{"compound": "orthorhombic ordered Sr0.25Ca0.75S", "space_group": "Cmmm, no. 65", "system": "evaluated at temperature T = 600 K", "method": "r2SCAN meta-GGA", "median mean free path of heat-carrying phonons [nm]": 22, "κ-weighted median phonon speed [km/s]": 3.2, "median heat-carrier lifetime [ps]": 7.0}
{"compound": "InVO4", "space_group": "Pnc2", "system": "at 600 K", "method": "r2SCAN meta-GGA", "median mean free path of heat-carrying phonons [nm]": 8.8, "κ-weighted median phonon speed [km/s]": 3.1, "median heat-carrier lifetime [ps]": 2.6}
{"compound": "hexagonal BN", "space_group": "P-6m2, no. 187", "system": "evaluated at temperature T = 300 K", "method": "r2SCAN+rVV10", "median mean free path of heat-carrying phonons [nm]": 82, "κ-weighted median phonon speed [km/s]": 11, "median heat-carrier lifetime [ps]": 6.8}
{"compound": "RbV(SO4)2", "space_group": "R-3", "system": "at 300 K", "method": "r2SCAN+U", "median mean free path of heat-carrying phonons [nm]": 5.3, "κ-weighted median phonon speed [km/s]": 2.5, "median heat-carrier lifetime [ps]": 2.5}
{"compound": "BaSrGaGeN", "space_group": "P21/m", "system": "at 600 K", "method": "r2SCAN+rVV10", "median mean free path of heat-carrying phonons [nm]": 15, "κ-weighted median phonon speed [km/s]": 2.2, "median heat-carrier lifetime [ps]": 6.5}
{"compound": "TiMnRhGe", "space_group": "F-43m", "system": "at 600 K", "method": "r2SCAN meta-GGA", "median mean free path of heat-carrying phonons [nm]": 13, "κ-weighted median phonon speed [km/s]": 3.0, "median heat-carrier lifetime [ps]": 4.5}
{"compound": "monoclinic Mg2Ni3O8", "space_group": "C2/m, no. 12", "system": "evaluated at temperature T = 600 K", "method": "r2SCAN+U", "median mean free path of heat-carrying phonons [nm]": 25, "κ-weighted median phonon speed [km/s]": 4.5, "median heat-carrier lifetime [ps]": 5.0}
{"compound": "monoclinic SSc2Se2", "space_group": "C2/m, no. 12", "system": "evaluated at temperature T = 300 K", "method": "r2SCAN meta-GGA", "median mean free path of heat-carrying phonons [nm]": 33, "κ-weighted median phonon speed [km/s]": 2.6, "median heat-carrier lifetime [ps]": 12}
{"compound": "monoclinic F12MgSb2", "space_group": "C2, no. 5", "system": "evaluated at temperature T = 300 K", "method": "r2SCAN+rVV10", "median mean free path of heat-carrying phonons [nm]": 10, "κ-weighted median phonon speed [km/s]": 2.0, "median heat-carrier lifetime [ps]": 5.0}
{"compound": "orthorhombic BaCaO6Ti2", "space_group": "Amm2, no. 38", "system": "evaluated at temperature T = 300 K", "method": "r2SCAN meta-GGA", "median mean free path of heat-carrying phonons [nm]": 16, "κ-weighted median phonon speed [km/s]": 3.4, "median heat-carrier lifetime [ps]": 5.2}
{"compound": "tetragonal Cu2HgO4", "space_group": "I41/a, no. 88", "system": "evaluated at temperature T = 600 K", "method": "r2SCAN meta-GGA", "median mean free path of heat-carrying phonons [nm]": 15, "κ-weighted median phonon speed [km/s]": 2.2, "median heat-carrier lifetime [ps]": 6.6}
{"compound": "rhombohedral Ca2La3O14Sb3", "space_group": "R-3m, no. 166", "system": "evaluated at temperature T = 600 K", "method": "r2SCAN meta-GGA", "median mean free path of heat-carrying phonons [nm]": 9.6, "κ-weighted median phonon speed [km/s]": 3.4, "median heat-carrier lifetime [ps]": 2.7}
{"compound": "CaYRh2Zn", "space_group": "Imm2", "system": "at 600 K", "method": "r2SCAN meta-GGA", "median mean free path of heat-carrying phonons [nm]": 9.0, "κ-weighted median phonon speed [km/s]": 2.1, "median heat-carrier lifetime [ps]": 3.7}
{"compound": "monoclinic As4Ca5P4", "space_group": "C2/m, no. 12", "system": "evaluated at temperature T = 300 K", "method": "r2SCAN meta-GGA", "median mean free path of heat-carrying phonons [nm]": 25, "κ-weighted median phonon speed [km/s]": 2.8, "median heat-carrier lifetime [ps]": 8.4}
{"compound": "monoclinic BaCo2O7Si2", "space_group": "C2/c, no. 15", "system": "evaluated at temperature T = 300 K", "method": "r2SCAN+U", "median mean free path of heat-carrying phonons [nm]": 30, "κ-weighted median phonon speed [km/s]": 2.6, "median heat-carrier lifetime [ps]": 10}
{"compound": "MoN2", "space_group": "P-6m2", "system": "at 300 K", "method": "r2SCAN meta-GGA", "median mean free path of heat-carrying phonons [nm]": 300, "κ-weighted median phonon speed [km/s]": 5.4, "median heat-carrier lifetime [ps]": 49}